{"formula": "Pd5Tl", "sg": "P-62m", "xc": "r2SCAN", "magnetic moment per formula unit [μB]": 0.00}
{"formula": "Sc3Fe2Co6Ni", "sg": "R-3m", "xc": "r2SCAN", "remark": "another spin order may be lower", "net moment [μB/formula unit]": 12.93}
{"formula": "Ti2NbPt", "sg": "Ama2, No. 40", "xc": "r2SCAN", "total spin moment [μB per formula unit]": 0.00}
{"formula": "CaNi5Si3", "sg": "Cm", "xc": "r2SCAN", "total magnetic moment [μB per formula unit]": 0.00}
{"formula": "KPbBi", "sg": "Pnma, No. 62", "xc": "r2SCAN+rVV10", "net magnetic moment [μB/formula unit]": 0.00}
{"formula": "Ca3PtVO6", "sg": "R-3c, No. 167", "xc": "PBE+U", "total magnetic moment per formula unit [μB]": 0.00}
{"formula": "BaSrTc2O6", "sg": "P63/mmc", "xc": "HSE06", "total spin moment [μB/formula unit]": 0.00}
{"formula": "ZrCrAl", "sg": "Amm2, No. 38", "xc": "r2SCAN", "total spin moment [μB per formula unit]": 1.01}
{"formula": "PbLuMn2Te8", "sg": "P4mm, No. 99", "xc": "r2SCAN+rVV10", "total spin moment [μB/formula unit]": 0.00}
{"formula": "Mg2Ga2PN5", "sg": "Imm2", "xc": "r2SCAN+rVV10", "total magnetic moment [μB/formula unit]": 0.00}
{"formula": "NaAlTe2", "sg": "Pna21", "xc": "r2SCAN+rVV10", "total magnetic moment [μB/formula unit]": 0.00}
{"formula": "ThPt2As", "sg": "Pnma, No. 62", "xc": "r2SCAN", "total spin moment [μB per formula unit]": 0.00}
{"formula": "Nb2Al2Si2H", "sg": "P1", "xc": "r2SCAN", "total spin moment [μB/formula unit]": 0.00}
{"formula": "Nb3Ir2PtAl2Sb", "sg": "I-4m2, No. 119", "xc": "r2SCANh", "net moment [μB/formula unit]": 0.00}
{"formula": "ScIn3O6", "sg": "R3", "xc": "r2SCAN", "net magnetic moment [μB/formula unit]": 0.00}
{"formula": "Sr2NiGe3", "sg": "Pnnm, No. 58", "xc": "PBE", "total spin moment [μB per formula unit]": 0.00}
{"formula": "KBa11Mn23BP24", "sg": "Cm, No. 8", "xc": "HSEsol", "remark": "the magnetic order is undecided", "magnetic moment [μB per formula unit]": 5.00}
{"formula": "GaTi3N4", "sg": "I4/mmm, No. 139", "xc": "r2SCAN", "total spin moment per formula unit [μB]": 0.00}
{"formula": "TaCrSiC3", "sg": "P3m1, No. 156", "xc": "LDA", "remark": "another spin order may be lower", "total magnetic moment [μB per formula unit]": 1.66}
{"formula": "PbSm2ZrO7", "sg": "P2/c, No. 13", "xc": "r2SCAN", "remark": "4f moments left out", "magnetic moment [μB/formula unit]": 0.00}
{"formula": "CuMnS2", "sg": "Pna21, No. 33", "xc": "r2SCAN", "magnetic moment [μB/formula unit]": 4.0}
{"formula": "ZrSiS4", "sg": "P-1, No. 2", "xc": "r2SCAN+rVV10", "net magnetic moment [μB per formula unit]": 0.00}
{"formula": "SrRh6As4", "sg": "P-6m2", "xc": "r2SCAN", "total spin moment [μB per formula unit]": 0.00}
{"formula": "Mn9Co8Al18Ge", "sg": "C2/m", "xc": "r2SCAN", "total magnetic moment [μB per formula unit]": 23.32}
{"formula": "ZrTiCuAs", "sg": "P4/nmm, No. 129", "xc": "r2SCAN", "total magnetic moment [μB per formula unit]": 0.00}
{"formula": "NaNiO2", "sg": "P-1, No. 2", "xc": "PBE+U", "magnetic moment [μB per formula unit]": 0.00}
{"formula": "NaBaEuSi3O9", "sg": "P212121, No. 19", "xc": "r2SCAN", "total magnetic moment per formula unit [μB]": 6.0}
{"formula": "La2BeGa2O7", "sg": "P-421m, No. 113", "xc": "HSE06", "magnetic moment per formula unit [μB]": 0.00}
{"formula": "Ca9W2O9", "sg": "I4/mmm, No. 139", "xc": "r2SCAN", "total magnetic moment [μB per formula unit]": 0.00}
{"formula": "Au4Sb4P8IF47", "sg": "P1, No. 1", "xc": "HSE06+D3", "magnetic moment [μB/formula unit]": 0.00}
{"formula": "Y5Ge6", "sg": "Cmmm, No. 65", "xc": "r2SCAN", "total spin moment [μB/formula unit]": 0.00}
{"formula": "K2HgO2", "sg": "I4/mmm, No. 139", "xc": "optB86b-vdW", "magnetic moment per formula unit [μB]": 0.00}